Simulation summary

crystal  space group  functional  logarithmic moment ω_log of the Eliashberg spectral function at the r2SCAN level [meV]  electron–phonon coupling constant times mean square phonon energy in r2SCAN [meV²]
Ti-Pt-Sn compound TiPt6Sn  P4/mmm  r²SCAN  10.2  31